DFT results

formula  functional  remark  result
Fm-3m Ag(111) on Pnma Sr2Si(100)  r2SCAN+rVV10 with HSE06 band edges  this method failed a lab check: a barrier's change between two metals on one substrate  Φ_Bn 0.497 eV; Φ_Bp 0.295 eV
Cmc21 WP2(111) on Pmn21 Te2SO7(110)  r2SCAN+rVV10 with HSE06 band edges  this method failed a lab check: a barrier's change between two metals on one substrate  Φ_Bn 2.32 eV; Φ_Bp 2.51 eV
InGaP2 (110) with a Cr overlayer  r2SCAN with HSE06 band edges  this method failed a lab check: a barrier's change between two contacts on one III–V crystal; this method failed a lab check: a barrier's change between two nitrides or other such compounds on Si or Ge  Φ_Bn 0.732 eV; Φ_Bp 1.00 eV
P6222 NbGe2(0001) on Fddd RuGa2(001), fit 2  r2SCAN+rVV10 with HSE06 band edges  this method failed a lab check: a barrier's change between two metals on one substrate  Φ_Bn 0.541 eV; Φ_Bp 0.0479 eV
Fm-3m Cu(100) on P-1 HfZrO4(001) [baddeleyite (001)]  r2SCAN+rVV10 with HSE06 band edges  this method failed a lab check: a barrier's change between two metals on one substrate  Φ_Bn 1.35 eV; Φ_Bp 4.02 eV
6H-SiC (0001) with a Pt3Pb overlayer  r2SCAN with HSE06 band edges  this method failed its lab check  Φ_Bn 1.30 eV; Φ_Bp 1.61 eV
diamond (001) with a Ta3Sn overlayer  r2SCAN with HSE06 band edges  this method failed its lab check  Φ_Bn 3.79 eV; Φ_Bp 1.50 eV
monolayer α-In2Se3 (tetrahedral In down) on MoSi2(110)  r2SCAN+rVV10 with HSE06 band edges  the sheet didn't stay whole; this method failed a lab check: a barrier's change between two contacts, against spectra  Φ_Bn 0.255 eV; Φ_Bp 1.28 eV
AlSb (001) with a Hf5Sn3 overlayer  r2SCAN with HSE06 band edges  this method failed its lab check  Φ_Bn 0.99 eV; Φ_Bp 0.58 eV
1L-SnO/Re (10-10) interface  r2SCAN+rVV10 with HSE06 band edges  this method failed a lab check: a barrier's change between two contacts, against spectra  Φ_Bn 1.676 eV; Φ_Bp 2.312 eV
P-421c Pd4S(100) on F-43m GaN(110)  r2SCAN+rVV10 with HSE06 band edges  this method failed a lab check: a barrier's change between two metals on one substrate  Φ_Bn 1.31 eV; Φ_Bp 1.69 eV
diamond-type C (001) covered by Au (111)  r2SCAN+rVV10 with HSE06 band edges  -  Φ_Bn 4.20 eV
Fm-3m Ir(100) on P-4m2 InGaP2(112) [zincblende (110)]  r2SCAN+rVV10 with HSE06 band edges  this method failed a lab check: a barrier's change between two metals on one substrate  Φ_Bn 0.49 eV; Φ_Bp 1.29 eV
GaN (000-1) with a NbCr2 overlayer  r2SCAN with HSE06 band edges  this method failed its lab check  Φ_Bn 0.34 eV; Φ_Bp 2.81 eV
Cmc21 MoP2(010) on P42/nmc HfO2(001)  r2SCAN+rVV10 with HSE06 band edges  this method failed a lab check: a barrier's change between two metals on one substrate  Φ_Bn 1.50 eV; Φ_Bp 4.80 eV
a-B0.7Nb0.3O1.8 in contact with 4H-SiC  r2SCAN with hybrid band edges  a learned potential made the glass; this method failed a lab check: barrier for electrons  ΔE_c (B0.7Nb0.3O1.8 relative to 4H-SiC) 0.857 eV
monoclinic CuAl (001) deposited on orthorhombic Sb2Se3 (100)  r2SCAN+rVV10 with HSE06 band edges  this method failed a lab check: a barrier's change between two metals on one substrate  Φ_Bn 0.40 eV; Φ_Bp 0.94 eV
monolayer MoSi2N4 on Y(10-10)  r2SCAN+rVV10 with HSE06 band edges  this method failed a lab check: a barrier's change between two contacts, against spectra  Φ_Bn -0.114 eV; Φ_Bp 2.491 eV
β-Ga2O3 (100) with a Zr5Pb3 overlayer  r2SCAN with HSE06 band edges  this method failed its lab check  Φ_Bn 0.23 eV; Φ_Bp 3.95 eV
monolayer PtSe2 on Ir(110)  r2SCAN+rVV10 with HSE06 band edges  this method failed a lab check: a barrier's change between two contacts, against spectra  Φ_Bn 1.063 eV; Φ_Bp 0.678 eV
BAs (001) with a ZrSi2 overlayer  r2SCAN with HSE06 band edges  this method failed a lab check: a barrier's change between two contacts on one III–V crystal; this method failed a lab check: a barrier's change between two nitrides or other such compounds on Si or Ge  Φ_Bn 1.30 eV; Φ_Bp 0.46 eV
hexagonal Tm (0001) deposited on rhombohedral B6P (0001)  r2SCAN+rVV10 with HSE06 band edges  this method failed a lab check: a barrier's change between two metals on one substrate; 4f levels left out  Φ_Bn 1.09 eV; Φ_Bp 2.11 eV
fcc Cu (100) deposited on tetragonal MnF2 (100)  r2SCAN+rVV10 with HSE06 band edges  this method failed a lab check: a barrier's change between two metals on one substrate  Φ_Bn 2.80 eV; Φ_Bp 2.02 eV
1L-MoSSe (Se side down)/Os (0001) interface  r2SCAN+rVV10 with HSE06 band edges  this method failed a lab check: a barrier's change between two contacts, against spectra  Φ_Bn 0.955 eV; Φ_Bp 0.992 eV